Computed values

Zn₂CaTeO₆ (space group R3, no. 146)
functional: DFT-r2SCAN
remark: without LO-TO splitting
highest phonon wavenumber at q = 0 (without LO–TO splitting): 718 cm-1

InBiTe₃ (space group P2₁/m, no. 11), beryllium interstitial (Beᵢ)
functional: r2SCAN+rVV10, against HSE06's band edges
position of the defect's donor level below E_CBM: 0.22 eV
depth of the defect's deepest level from the nearer band edge: 0.22 eV

ScZr2Cu (space group P4mm)
functional: DFT-r2SCAN
EFG tensor eigenvalue Vzz for Sc: -0.36 ×10²¹ V/m²
electric field gradient asymmetry η at the scandium nucleus: 0.00
magnitude of CQ(Sc): 1.92 MHz
highest-frequency Sc NQR line: 0.411 MHz
EFG tensor eigenvalue Vzz for Cu: -1.95 ×10²¹ V/m²
electric field gradient asymmetry η at the copper nucleus: 0.00

Ni₅La₂C₃ (space group P4/mbm, no. 127)
functional: DFT-r2SCAN
interband ε2 at 3 eV: 11
interband ε2 at 5 eV: 7.0

ordered Ba₀.₇₅Ca₀.₂₅O (space group Amm2, no. 38)
functional: DFT-HSE06
theoretical electronic band gap: 3.75 eV

In₂Rh₂La₅ (space group Cmce, no. 64)
functional: DFT-r2SCAN
plasma frequency: 2.12 eV
Fermi-surface rms average of vF: 2.64 ×10⁵ m/s
ρλ: 30.6 ×10⁻¹⁶ Ω m²
lowest plasma frequency ωp: 1.88 eV
Drude plasma energy (maximum over directions): 2.52 eV
product of bulk resistivity and mean free path (ρ0λ) along the optimal axis: 22.0 ×10⁻¹⁶ Ω m²

C₄H₁₀Cl₄MoO₂ (space group Cc, no. 9)
functional: r2SCAN+rVV10
mean Bader charge on molybdenum atoms: 2.01 e
mean Bader charge on hydrogen atoms: 0.08 e
mean Bader charge on carbon atoms: 0.40 e
mean Bader charge on oxygen atoms: -1.11 e
mean Bader charge on chlorine atoms: -0.55 e

In₂Nb₃TiC₂ (space group P3m1, no. 156)
functional: DFT-r2SCAN
B0: 163 GPa

Cu2Te2S (space group C2/m), on the lattice of Ag2Te2S
functional: HISS+SOC
remark: doubtful: a control may not isolate what it is meant to, or may not be quite as described
density of electronic states g(E) within roughly 0.2 eV on either side of the Fermi level: 0.350 states/eV per atom

K3IrF6 (space group P21/c)
functional: DFT-HSE06
theoretical minimum vertical gap between the valence and conduction bands: 4.81 eV
theoretical band gap with SOC: 4.46 eV
theoretical Eg^dir (with SOC): 4.46 eV

ReNiSr₂O₆ (space group I4/m, no. 87)
functional: r2SCAN+U
EFG tensor eigenvalue Vzz for Sr: -2.25 ×10²¹ V/m²
electric field gradient asymmetry η at the strontium nucleus: 0.00
magnitude of CQ(Sr): 16.6 MHz
highest-frequency Sr NQR line: 2.77 MHz
EFG tensor eigenvalue Vzz for Ni: 0.30 ×10²¹ V/m²
electric field gradient asymmetry η at the nickel nucleus: 0.00

AuCuTeSe₃ (space group P2₁/m, no. 11)
functional: HSE06 with spin–orbit coupling
thermopower S at 300 K (undoped, direction of third-highest electrical conductivity): 512 μV/K
thermopower S at 600 K (undoped, direction of third-highest electrical conductivity): 295 μV/K
thermopower S at 900 K (undoped, direction of third-highest electrical conductivity): 202 μV/K

monoclinic Bi₂Te₄O₁₁, substitutional tin impurity at the bismuth site (SnBi), Wyckoff position 4e (0.14, 0.12, 0.08), at the chemical potential limit most favorable to the defect
functional: r2SCAN with HSE06 band edges
ΔEf(q = 0) with the Fermi energy at the VBM: 2.00 eV
ΔEf(q = -1) with the Fermi energy at the VBM: 3.89 eV

YCoC₆N₆ (space group P6₃/mmc, no. 194)
functional: DFT-r2SCAN
EFG tensor eigenvalue Vzz for Y: -9.98 ×10²¹ V/m²
electric field gradient asymmetry η at the yttrium nucleus: 0.00
EFG tensor eigenvalue Vzz for Co: -0.172 ×10²¹ V/m²
electric field gradient asymmetry η at the cobalt nucleus: 0.00
magnitude of CQ(Co): 1.75 MHz
highest-frequency Co NQR line: 0.375 MHz

Ra2CeOsO6 (space group Fm-3m), (100) surface, on: cation
functional: DFT-r2SCAN
Ead of CO on a metal(loid) cation: -1.97 eV
Ead of H₂O on a metal(loid) cation: -0.79 eV
E_ads(CO) − E_ads(H₂O) on a metal or metalloid ion: -1.18 eV

GeTe (100) [Fm3̄m] grown on BeO (101̄0) [P6₃mc]
functional: r2SCAN+rVV10 with HSE06 band edges
valence-band offset (film minus the substrate): 4.13 eV
conduction-band offset (film minus the substrate): -5.19 eV

Sn₃Sr₁₄As₁₂ (space group R3, no. 146)
functional: r2SCAN+rVV10 and r2SCAN
effective e33 along the optimum direction: 0.52 C/m2
maximum longitudinal piezoelectric strain coefficient: 10.2 pC/N
highest shear-mode piezoelectric charge coefficient: 10.7 pC/N
hydrostatic charge coefficient dh (absolute value): 5.5 pC/N
maximum longitudinal piezoelectric voltage coefficient g33*: 54.2 mV m/N
maximum k_t²: 2.3 %

YNiRhIn (space group F-43m)
functional: DFT-r2SCAN
ratio of absorption cross-section to particle volume for a small sphere suspended in water at wavelengths of 400 to 700 nm: 22 μm²/μm³
ratio of absorption cross-section to particle volume for a small sphere suspended in water at wavelengths of 700 to 1350 nm: 7.3 μm²/μm³

MgAl2S4 (space group Pnma), S on Al's site, site 4c at 0.41 0.25 0.91
functional: DFT-HSE06
remark: further charges may be stable
transition level (3+/+) above Ev: 0.24 eV
transition level (3+/+) below Ec: 3.83 eV
donor level (+/0) above Ev: 1.55 eV
donor level (+/0) below Ec: 2.51 eV
acceptor level (0/-) above Ev: 1.79 eV
acceptor level (0/-) below Ec: 2.27 eV

Mg15GaSi15BAs32 (space group P1), (110) surface
functional: DFT-r2SCAN
E_surf: 0.71 J/m^2

VCaAsO₆ (space group P3̄1c, no. 163)
functional: DFT-r2SCAN
average atomic basin volume of calcium from Bader analysis: 12.2 Å3
average atomic basin volume of vanadium from Bader analysis: 6.2 Å3
average atomic basin volume of arsenic from Bader analysis: 5.8 Å3
average atomic basin volume of oxygen from Bader analysis: 13.5 Å3

Tl₂SeI₄ (space group I4/mmm, no. 139), (101) slab, 11.7 Å thick film
functional: DFT-r2SCAN
conduction band minimum below the vacuum level: 4.01 eV

AuZr₄C₂S (space group P6̄m2, no. 187)
functional: DFT-r2SCAN
E_form: -1.15 eV/atom

WTi₂O₆ (space group P2/m, no. 10)
functional: r2SCAN+U
magnetic moment per atom: 0.00 μ_B/atom